Simulation summary

| Compound | Space group | Case | Theory | Remark | Result |
|---|---|---|---|---|---|
| Ca2HgI4 | R-3m | - | LDA | without LO-TO splitting | highest-frequency Γ mode without LO–TO splitting 243 1/cm |
| Ba3Zr2SnO9 | P-3m1 | - | rigid-ion Morse (force field) | - | lowest Γ-point phonon frequency excluding acoustic modes (imaginary reported as negative) 103.9 1/cm |
| YNiSb | F-43m | - | r2SCAN | - | heat capacity per unit mass at 300 K 0.270 J/(g K) |
| NiAs on 3C-SiC(001) | - | - | r2SCAN with HSE06 band edges | this method failed its lab check | Schottky barrier Φn 0.69 eV; Schottky barrier Φp 1.53 eV |
| YCoSi3 | Cmmm | - | r2SCAN | - | reflectance at 450 nm 45 %; reflectance at 550 nm 42 %; reflectance at 633 nm 42 %; reflectance at 650 nm 42 % |
| δ-strontium metasilicate | - | C atom occupying an O lattice site, on the 2i (0.44, 0.69, 0.86) site | r2SCAN with HSE06 band edges | - | (+4/+3) transition level below the conduction band 5.78 eV; (+3/+2) triple donor level above the valence band 0.74 eV; (+3/+2) triple donor level below the conduction band 5.45 eV; (+2/+1) double donor level above the valence band 1.24 eV; (+2/+1) double donor level below the conduction band 4.95 eV |
| SrNpN3 | C2/m | - | r2SCAN shifted to the HSE06 gap + SOC | - | calculated energy difference ΔE (absorption onset minus band gap) 0.01 eV; direct optical absorption onset E_onset at 10 μm⁻¹ 1.07 eV; absorption coefficient at 589 nm from direct transitions 26 per μm; ideal solar cell efficiency for a 0.5 μm thick absorber with direct absorption only 31.2 % |
| ZrNi4B | P6/mmm | - | r2SCAN | - | Im ε_inter at ħω = 3 eV 11; Im ε_inter at ħω = 5 eV 7.1 |
| CaLaAuIn | F-43m | - | r2SCAN | - | elastic stiffness C11 65.9 GPa; elastic stiffness C12 48.3 GPa; elastic stiffness C44 27.3 GPa |
| ZnCd2Sn3O6 | P4mm | at 6 GPa | PBE0 | - | calculated min. direct gap 2.096 eV |
| Pb3(BO3)2 | C2/m | - | HSE06 | - | calculated minimum direct band gap 3.95 eV; calculated band gap with SOC 3.57 eV; calculated smallest same-k valence-to-conduction gap with SOC 3.77 eV |
| non-crystalline Al0.78B0.1Li0.07Si0.05O1.46 | - | - | r2SCAN+rVV10 | a learned potential made the glass; this method failed its lab check; its conductivities tend to be low | kAF (T = 100 K) 0.524 W/(m K); kAF (T = 150 K) 0.816 W/(m K); kAF (T = 200 K) 1.04 W/(m K); kAF (T = 250 K) 1.20 W/(m K); kAF (T = 400 K) 1.48 W/(m K); kAF (T = 500 K) 1.57 W/(m K) |
| non-crystalline Hf0.5Zr0.29Y0.21O1.895 | - | - | r2SCAN+rVV10 | a learned potential made the glass | specific heat capacity in the harmonic approximation at 100 K 0.139 J/(g K); specific heat capacity in the harmonic approximation at 150 K 0.211 J/(g K); specific heat capacity in the harmonic approximation at 200 K 0.267 J/(g K); specific heat capacity in the harmonic approximation at 250 K 0.308 J/(g K); specific heat capacity in the harmonic approximation at 300 K 0.337 J/(g K); specific heat capacity in the harmonic approximation at 400 K 0.374 J/(g K) |
| Ba5In | P4/mmm | +1% uniaxial strain along [100] | PBEsol | - | DOS within ~0.2 eV of EF 1.514 states/eV per atom; elastic strain energy 0.339 meV/atom; uniaxial stress σ (positive in tension) 0.212 GPa |
| BaSnSiS4 | P21/m | - | r2SCAN+rVV10 | elastically unstable | elastic stiffness C46 -7.5 GPa |
| CH10Cl3MnNO2 | P21/c | - | r2SCAN+U+rVV10 | - | net magnetization 0.0 μ_B/atom |